First-principles data

SnPdLu in P$\bar{6}$2m; r²SCAN; unit cell volume (9 atoms): 187.4 Å³